First-principles data

When rubidium zirconium vanadium fluoride (RbZrVF₇) (Cmcm) is calculated with r2SCAN+U, the electron DOS mass mde is 20 m0, the effective conduction band density of states (300 K) is 2.2e+21 per cm³, the energy separation to the next conduction band of the same spin is 0.01 eV, the effective hole mass is 11 m0, the hole density-of-states effective mass is 14 m0 and the VB effective density of states at room temperature is 1.4e+21 per cm³.
We ran r²SCAN on intermetallic TmV₆Sn₆ (P6/mmm) and found that its imaginary part of the interband dielectric function at 0.5 eV is 77, its imaginary part of the interband dielectric function at 0.75 eV is 43, its imaginary part of the interband dielectric function at 1 eV is 40, its imaginary part of the interband dielectric function at 1.25 eV is 29, its imaginary part of the interband dielectric function at 1.5 eV is 22 and its imaginary part of the interband dielectric function at 2 eV is 16.
We ran PBEsol on Rb4Ta3NbO12 (Im-3m) and found that its ΔEf is -2.6 eV per atom.
When SrFeTeO₆ (C2) is calculated with r2SCAN+U, the Curie point Tc is 14 K, the magnetic transition temperature (MFA) is 23 K, the Weiss temperature is 23 K, the total magnon bandwidth W_mag is 5.3 meV, the spin-wave stiffness constant D is 7.7 meV Å² and the exchange stiffness parameter is 0.10 pJ/m.